Calculated properties

Zn₃Al₄ (space group C2/m) by r2SCAN → partial DOS of Zn 3d states at E_F per eV and Zn atom 0.013, partial DOS of Al 3p states at E_F per eV and Al atom 0.31
GeIrTe₄ (space group C2/m) by r²SCAN+rVV10 → partial DOS of Ge 4s states at E_F per eV and Ge atom 0.029, partial DOS of Ge 4p states at E_F per eV and Ge atom 0.12, partial DOS of Ir 5d states at E_F per eV and Ir atom 0.32, partial DOS of Te 5s states at E_F per eV and Te atom 0.015, partial DOS of Te 5p states at E_F per eV and Te atom 0.52
Sr11Mg2Si10 (space group C2/m) by r2SCAN → partial DOS of Sr 4d states at E_F per eV and Sr atom 0.17, partial DOS of Si 3p states at E_F per eV and Si atom 0.10
La₃RhPd₂In₂Sn (space group Amm2) by r2SCAN → partial DOS of Sn 5s states at E_F per eV and Sn atom 0.025, partial DOS of Sn 5p states at E_F per eV and Sn atom 0.61
HfFeGe (space group Pnma) by r2SCAN → partial DOS of Hf 5d states at E_F per eV and Hf atom 0.34, partial DOS of Fe 3d states at E_F per eV and Fe atom 0.36, partial DOS of Ge 4s states at E_F per eV and Ge atom 0.004, partial DOS of Ge 4p states at E_F per eV and Ge atom 0.068
Mg₂RhGa₈ (space group P4/mmm) by r2SCAN → partial DOS of Rh 4d states at E_F per eV and Rh atom 0.37, partial DOS of Ga 4s states at E_F per eV and Ga atom 0.11, partial DOS of Ga 4p states at E_F per eV and Ga atom 0.28
LaRhGa (space group Pnma) by r2SCAN → partial DOS of La 5d states at E_F per eV and La atom 0.58, partial DOS of La 4f states at E_F per eV and La atom 0.069, partial DOS of Rh 4d states at E_F per eV and Rh atom 0.31, partial DOS of Ga 4s states at E_F per eV and Ga atom 0.023, partial DOS of Ga 4p states at E_F per eV and Ga atom 0.44
Y₃Pd₂Au₃ (space group P6̄2m) by r2SCAN → partial DOS of Y 4d states at E_F per eV and Y atom 1.00, partial DOS of Pd 4d states at E_F per eV and Pd atom 0.12, partial DOS of Au 5d states at E_F per eV and Au atom 0.071
Sr₂Au₄Ga₃Sn (space group P4̄m2) by r2SCAN → partial DOS of Sr 4d states at E_F per eV and Sr atom 0.43, partial DOS of Au 5d states at E_F per eV and Au atom 0.099, partial DOS of Ga 4s states at E_F per eV and Ga atom 0.073, partial DOS of Ga 4p states at E_F per eV and Ga atom 0.53, partial DOS of Sn 5s states at E_F per eV and Sn atom 0.058, partial DOS of Sn 5p states at E_F per eV and Sn atom 0.34
LuPu₂O₆ (space group Immm) by r²SCAN+U → partial DOS of Lu 5d states at E_F per eV and Lu atom 0.011, partial DOS of Lu 4f states at E_F per eV and Lu atom 0.003, partial DOS of Pu 6d states at E_F per eV and Pu atom 0.006, partial DOS of Pu 5f states at E_F per eV and Pu atom 0.32, partial DOS of O 2p states at E_F per eV and O atom 0.063
NiPt₂ (space group Pnma) by r2SCAN → partial DOS of Ni 3d states at E_F per eV and Ni atom 1.00, partial DOS of Pt 5d states at E_F per eV and Pt atom 0.69
BaSr₄InAl₅ (space group P6̄m2) by r2SCAN → partial DOS of Ba 5d states at E_F per eV and Ba atom 0.71, partial DOS of Sr 4d states at E_F per eV and Sr atom 0.46, partial DOS of In 5s states at E_F per eV and In atom 0.009, partial DOS of In 5p states at E_F per eV and In atom 1.50, partial DOS of Al 3p states at E_F per eV and Al atom 0.38
Sc₂CoPdGa₄ (space group Amm2) by r2SCAN → partial DOS of Sc 3d states at E_F per eV and Sc atom 0.71, partial DOS of Co 3d states at E_F per eV and Co atom 0.93, partial DOS of Pd 4d states at E_F per eV and Pd atom 0.13, partial DOS of Ga 4s states at E_F per eV and Ga atom 0.028, partial DOS of Ga 4p states at E_F per eV and Ga atom 0.24
CuPtAsS2 (space group Cmc21) by r2SCAN → partial DOS of Cu 3d states at E_F per eV and Cu atom 0.024, partial DOS of Pt 5d states at E_F per eV and Pt atom 0.046, partial DOS of As 4s states at E_F per eV and As atom 0.014, partial DOS of As 4p states at E_F per eV and As atom 0.016, partial DOS of S 3p states at E_F per eV and S atom 0.032
VMo4Ir5 (space group P4/mmm) by r2SCAN → partial DOS of V 3d states at E_F per eV and V atom 1.33, partial DOS of Mo 4d states at E_F per eV and Mo atom 0.57, partial DOS of Ir 5d states at E_F per eV and Ir atom 0.35
ordered Ta₀.₅Nb₂.₅Mo₂ (space group P4/mmm) by r2SCAN → partial DOS of Ta 5d states at E_F per eV and Ta atom 0.88, partial DOS of Nb 4d states at E_F per eV and Nb atom 0.56, partial DOS of Mo 4d states at E_F per eV and Mo atom 0.63